Computed values

1. MgIn2N2 in R-3m: HSE06 unit cell volume (hexagonal axes, 15 atoms) 217.2 Å³, volume per atom 14.48 Å³
2. molybdenum niobium antimonide Mo2NbSb in P42/mmc, No. 131: SOGGA11 conventional cell volume (8 atoms) 137.3 Å³
3. BeZn3SeTe3 in Pmm2, No. 25: PBEsol volume of the unit cell 199.0 Å³, number of atoms in the cell 8
4. KSrHfNbO6 in F-43m, No. 216: HSE06 cell volume V 529.3 Å³, number of atoms in the cell 40, volume per atom 13.23 Å³
5. K2CuRhBr6 in Fm-3m: r2SCAN+rVV10 unit cell volume (Z = 4) 1058 Å³
6. Y2S2Te in Immm: PET-OMAD-S (machine-learned potential) volume of the unit cell 290.9 Å³, number of formula units Z 2
7. Cr7S8 in C2/m: MACE-MPA-0 (machine-learned potential) (remark: not the ground state) conventional cell volume 466.9 Å³, number of atoms in the cell 30, volume per atom 15.56 Å³
8. palladium(II,IV) fluoride (PdF3) in R-3, No. 148: PBE unit cell volume (hexagonal axes) 336.5 Å³, number of formula units Z 6